First-principles data

According to HSE06+SOC, holes in the valence band of KNaTe [Pnma, orthorhombic] has a Seebeck coefficient (1e+18 cm⁻³ doping, 600 K) of 654 μV/K, a Seebeck coefficient (1e+19 cm⁻³ doping, 600 K) of 457 μV/K, a Seebeck coefficient (1e+20 cm⁻³ doping, 600 K) of 266 μV/K and a Seebeck coefficient (1e+21 cm⁻³ doping, 600 K) of 100 μV/K.
According to HSE06+SOC, conduction electrons in SiTe [Cmc2$_1$, orthorhombic] has a Seebeck coefficient (1e+18 cm⁻³ doping, 600 K) of -506 μV/K, a Seebeck coefficient (1e+19 cm⁻³ doping, 600 K) of -310 μV/K, a Seebeck coefficient (1e+20 cm⁻³ doping, 600 K) of -131 μV/K and a Seebeck coefficient (1e+21 cm⁻³ doping, 600 K) of -57 μV/K.
At the HSE06+SOC level, holes in the valence band of CdMgSe$_4$Zn$_2$ [I$\bar{4}$2m, tetragonal] shows a Seebeck coefficient (1e+18 cm⁻³ doping, 600 K) of 627 μV/K, a Seebeck coefficient (1e+19 cm⁻³ doping, 600 K) of 430 μV/K, a Seebeck coefficient (1e+20 cm⁻³ doping, 600 K) of 241 μV/K and a Seebeck coefficient (1e+21 cm⁻³ doping, 600 K) of 98 μV/K.
According to r2SCAN+SOC, conduction electrons in brannerite-type O$_6$V$_2$Zn has a Seebeck coefficient (1e+18 cm⁻³ doping, 600 K) of -860 μV/K, a Seebeck coefficient (1e+19 cm⁻³ doping, 600 K) of -661 μV/K, a Seebeck coefficient (1e+20 cm⁻³ doping, 600 K) of -463 μV/K and a Seebeck coefficient (1e+21 cm⁻³ doping, 600 K) of -267 μV/K.
According to r2SCAN+SOC, holes in the valence band of Ca$_6$FNSi$_2$ [Fm$\bar{3}$m, cubic] (remark: The undoped crystal's own electrons and holes change the coefficient by 10 μV/K or more up to 10¹⁸ per cm³ at 600 K and up to 10¹⁹ at 900 K, and the second set's often at heavier doping and lower temperature too. Those values hang on the gap, and on giving electrons and holes the same relaxation time. r2SCAN usually makes a gap too narrow. HSE06 gives these bands a gap of 0.66 eV) has a Seebeck coefficient (1e+18 cm⁻³ doping, 600 K) of 323 μV/K, a Seebeck coefficient (1e+19 cm⁻³ doping, 600 K) of 313 μV/K, a Seebeck coefficient (1e+20 cm⁻³ doping, 600 K) of 144 μV/K and a Seebeck coefficient (1e+21 cm⁻³ doping, 600 K) of 51 μV/K.
According to HSE06+SOC, conduction electrons in BeCdTe$_2$ [Pmn2$_1$, orthorhombic] has a Seebeck coefficient (1e+18 cm⁻³ doping, 600 K) of -505 μV/K, a Seebeck coefficient (1e+19 cm⁻³ doping, 600 K) of -311 μV/K, a Seebeck coefficient (1e+20 cm⁻³ doping, 600 K) of -148 μV/K and a Seebeck coefficient (1e+21 cm⁻³ doping, 600 K) of -80 μV/K.
At the r2SCAN+SOC level, holes in the valence band of GaHf$_2$Pt$_2$Sb [I$\bar{4}$2d, tetragonal] (remark: The undoped crystal's own electrons and holes change the coefficient by 10 μV/K or more up to 10¹⁸ per cm³ at 900 K, and the second set's often at heavier doping and lower temperature too. Those values hang on the gap, and on giving electrons and holes the same relaxation time. HSE06 gives these bands a gap of 1.20 eV) shows a Seebeck coefficient (1e+18 cm⁻³ doping, 600 K) of 630 μV/K, a Seebeck coefficient (1e+19 cm⁻³ doping, 600 K) of 432 μV/K, a Seebeck coefficient (1e+20 cm⁻³ doping, 600 K) of 240 μV/K and a Seebeck coefficient (1e+21 cm⁻³ doping, 600 K) of 84 μV/K.
At the HSE06+SOC level, electrons in SnW2O8 [P2/c] shows a Seebeck coefficient (1e+18 cm⁻³ doping, 600 K) of -577 μV/K, a Seebeck coefficient (1e+19 cm⁻³ doping, 600 K) of -380 μV/K, a Seebeck coefficient (1e+20 cm⁻³ doping, 600 K) of -198 μV/K and a Seebeck coefficient (1e+21 cm⁻³ doping, 600 K) of -71 μV/K.
According to HSE06+SOC, electrons in ZnInGaSe3S [P1] has a Seebeck coefficient (1e+18 cm⁻³ doping, 600 K) of -371 μV/K, a Seebeck coefficient (1e+19 cm⁻³ doping, 600 K) of -185 μV/K and a Seebeck coefficient (1e+20 cm⁻³ doping, 600 K) of -60 μV/K.
According to HSE06+SOC, conduction electrons in AsInSe$_3$ [C2/m, monoclinic] has a Seebeck coefficient (1e+18 cm⁻³ doping, 600 K) of -513 μV/K, a Seebeck coefficient (1e+19 cm⁻³ doping, 600 K) of -317 μV/K and a Seebeck coefficient (1e+20 cm⁻³ doping, 600 K) of -141 μV/K.
At the r2SCAN+SOC level, conduction electrons in ordered CdSe$_{0.25}$S$_{0.75}$ [Pmn2$_1$, orthorhombic] shows a Seebeck coefficient (1e+18 cm⁻³ doping, 600 K) of -341 μV/K, a Seebeck coefficient (1e+19 cm⁻³ doping, 600 K) of -160 μV/K and a Seebeck coefficient (1e+20 cm⁻³ doping, 600 K) of -50 μV/K.
According to HSE06+SOC, electrons in La4O4Se2S [Amm2] has a Seebeck coefficient (1e+18 cm⁻³ doping, 600 K) of -584 μV/K, a Seebeck coefficient (1e+19 cm⁻³ doping, 600 K) of -388 μV/K, a Seebeck coefficient (1e+20 cm⁻³ doping, 600 K) of -207 μV/K and a Seebeck coefficient (1e+21 cm⁻³ doping, 600 K) of -71 μV/K.